Simulation summary

Compound, Symmetry, Method, Result
Li2Ca4Si2O, I4/mmm, r2SCAN, volume of the conventional unit cell (18 atoms) 348.5 Å³; volume per atom 19.36 Å³
Ga2AlBAs4, I-42m, r2SCAN, cell volume V (16 atoms) 323.3 Å³; volume per atom 20.21 Å³
MnFeZnGa, I-4m2, r2SCAN, unit cell volume 104.4 Å³; number of formula units Z 2
Rb2Au2P2S6, C2/m, r2SCAN+rVV10, unit cell volume (24 atoms) 598.3 Å³
Na(O2)2, C2/m, r2SCAN, volume of the unit cell (10 atoms) 129.1 Å³
Cs2TlVSe4, I-42m, PBEsol, conventional cell volume 543.6 Å³; number of atoms in the cell 16; volume per atom 33.97 Å³
Ca2Mg10Al3Ga, C2, PET-OMat-S (machine-learned potential), cell volume (32 atoms) 758.2 Å³
LaInSn2, P4/mmm, r2SCAN, volume of the conventional unit cell (Z = 1) 109.8 Å³
Cs2C14As3, P-1, r2SCAN+rVV10, volume of the conventional unit cell 748.2 Å³; number of formula units Z 2; volume per atom 19.69 Å³
Na2Sb(AsF6)F6, P312, r2SCAN, unit cell volume 222.9 Å³; number of formula units Z 1; volume per atom 13.93 Å³
rutile-type CuF2, P42/mnm, r2SCAN, cell volume V (Z = 2) 66.93 Å³; volume per atom 11.16 Å³
CuAgGe4P6, Cm, r2SCAN+D3(BJ), unit-cell volume 472.8 Å³; number of atoms in the cell 24
Ba2SrSn2Sb4, C2/m, PET-OMat-S (machine-learned potential), unit cell volume 658.6 Å³; number of formula units Z 2; volume per atom 36.59 Å³
RuIr2Ag, P3m1, HSE06, cell volume (Z = 1) 58.48 Å³; volume per atom 14.62 Å³
Y15Pt16AgP16, Fmm2, r2SCAN, unit cell volume 3635 Å³; number of atoms in the cell 192
Rb2Li2HfTe4, C222, r2SCAN+rVV10, unit cell volume (18 atoms) 629.1 Å³
NiCuAl, P3m1, PBE, unit cell volume 37.71 Å³; number of formula units Z 1
LiCuIn2Se4, I-4, r2SCAN+rVV10, unit-cell volume 398.7 Å³; number of formula units Z 2
TaWGe2Si2, Cmmm, PBEsol, unit-cell volume (Z = 2) 175.2 Å³
In2Ga2Se3Te, Pm, HSE06+D3, cell volume 463.6 Å³; number of formula units Z 2
TiTa, Cmmm, EAM (force field), unit-cell volume 71.46 Å³; number of formula units Z 2; volume per atom 17.87 Å³
YCoAl2, Cmcm, PBE, unit cell volume 284.6 Å³; number of atoms in the cell 16
Cd2Sn2SSe2Te, Pmm2, HSE06, unit cell volume (8 atoms) 206.0 Å³
RbYTe2, P-3m1, PBEsol, unit-cell volume (4 atoms) 145.5 Å³
Ge5Si3, P-43m, PET-OMat-S (machine-learned potential), unit cell volume 179.1 Å³; number of atoms in the cell 8; volume per atom 22.39 Å³
Ag3Sn, Pm-3m, PET-OMAD-S (machine-learned potential), cell volume 72.67 Å³; number of atoms in the cell 4; volume per atom 18.17 Å³
Lu3CuO5, Pnma, r2SCAN, cell volume V 1025 Å³; number of atoms in the cell 72
LiSrNbS4, I-4, r2SCAN, unit cell volume 350.0 Å³; number of formula units Z 2
HfNb2CN2, P-3m1, MACE-MPA-0 (machine-learned potential), unit cell volume 68.21 Å³; number of formula units Z 1
WMoN, Imma, PBEsol, volume of the unit cell (Z = 4) 143.4 Å³
L10 PdCu, -, r2SCAN, unit cell volume 26.46 Å³; number of formula units Z 1; volume per atom 13.23 Å³
AgAlTe2, P-4m2, r2SCAN+rVV10, volume of the unit cell 120.9 Å³; number of formula units Z 1